Computed values

At the r2SCAN+rVV10 level, Bi1 Br6 Tl3 (space group #84) shows a unit-cell volume of 659.4 Å³, a number of formula units Z of 2 and a volume per atom of 32.97 Å³.